In$_4$P$_6$N$_{12}$S [Cm, no. 8] was studied in r2SCAN (remark: signs depend on the cell's orientation), where its e11 coefficient equals -1.64 C/m², its e12 coefficient equals -0.71 C/m², its e13 coefficient equals -0.25 C/m², its e15 coefficient equals -0.15 C/m², its e24 coefficient equals -0.26 C/m² and its e26 coefficient equals -0.40 C/m².

CoFeCl4 [P-42c] was studied in r²SCAN+U+rVV10, where its avg. Bader charge (Co) equals 1.23 e, its avg. Bader charge (Fe) equals 1.33 e and its avg. Bader charge (Cl) equals -0.64 e.

BaPoTeO$_6$ [P312, no. 149] was studied in r2SCAN, where its effective hole mass parallel to the ab plane equals 3.8 m_e and its effective mass of holes in the c direction equals 10 m_e.

LiBa$_3$Re$_2$O$_9$ [P$\bar{3}$m1, no. 164] was studied in r2SCAN, where its Ba 5p electron count per atom (filled states) equals 5.9, its centre of gravity of the occupied Ba 5p states with respect to the Fermi energy equals -12.69 eV, its Re 5d electron count per atom (filled states) equals 4.2, its centre of gravity of the occupied Re 5d states with respect to the Fermi energy equals -5.53 eV, its O 2p electron count per atom (filled states) equals 5.0 and its centre of gravity of the occupied O 2p states with respect to the Fermi energy equals -4.58 eV.

A missing C atom (v$_\text{C}$) in aluminum tetraoxycarbide (Al$_4$CO$_4$) [Cmc2$_1$, no. 36] was studied in r²SCAN with HSE06 band edges (remark: further charges may be stable), where its (+/2+) charge transition level above the VBM equals 2.32 eV, its (+/2+) charge transition level below the CBM equals 2.87 eV, its (0/+) charge transition level above the VBM equals 3.21 eV, its (0/+) charge transition level below the CBM equals 1.97 eV, its (-/0) charge transition level above the VBM equals 4.38 eV and its (-/0) charge transition level below the CBM equals 0.80 eV.

Within r2SCAN, Y$_2$GaAl$_4$Si [Amm2, no. 38] is found to have a density of states within about 0.2 eV of the Fermi energy of 0.221 states/eV per atom.

Within r2SCAN, Y$_5$GaS$_5$ [C2/m, no. 12] is found to have an Y 4d electron count per atom (filled states) of 1.9, a Ga 4s electron count per atom (filled states) of 1.2, a centre of gravity of the occupied Ga 4s states with respect to the Fermi energy of -5.90 eV, a Ga 4p electron count per atom (filled states) of 2.6, a centre of gravity of the occupied Ga 4p states with respect to the Fermi energy of -0.85 eV and a S 3p electron count per atom (filled states) of 4.7.

Within r2SCAN, Ba3WO5Br2 [Cmcm] is found to have a m$_e$* (DOS) of 4.6 m_e, an effective conduction band density of states (300 K) of 2.5e+20 per cm³, a spacing of the two lowest CBs of 0.01 eV, a hole effective mass m$_h$* of 2.8 m_e, a density-of-states mass m$_d$* for holes of 4.0 m_e and an effective DOS N$_v$ (T = 300 K) of 2e+20 per cm³.

Ca5Ag2Au [I4/mcm] was studied in r2SCAN (remark: metallic, and in good metals electrons carry most of the heat), where its Pugh's ratio B/G equals 2.75, its longitudinal speed of sound equals 3.45 km s⁻¹, its shear-wave speed c$_s$ equals 1.71 km s⁻¹, its v$_m$ equals 1.92 km s⁻¹, its Θ$_D$ equals 187 K and its minimum lattice thermal conductivity κ$_{min}$ equals 0.41 W/(m·K).

Within r²SCAN+U shifted to the HSE06 gap, monoclinic sodium hexafluorovanadate(III) is found to have a long-wavelength limit of the optical refractive index n$_∞$ of 1.41, a high-frequency dielectric constant of 2.00, an index of refraction n for 589 nm light of 1.42, an optical birefringence (λ → ∞) of 0.008, a birefringence at a wavelength of 589 nm of 0.008 and an Abbe number (ν$_d$) of 77.

KCuZnS$_2$ [Cmme, no. 67] was studied in r2SCAN, where its avg. Bader charge (K) equals 0.85 e, its avg. Bader charge (Cu) equals 0.35 e, its avg. Bader charge (Zn) equals 0.91 e and its avg. Bader charge (S) equals -1.06 e.

Rb2TlI3 [Immm] (-1.5% biaxial strain in the (001) plane) was studied in PET-OMat-S (machine-learned potential) (remark: without LO-TO splitting), where its maximum zone-center phonon frequency (no LO-TO splitting) equals 86 cm^-1.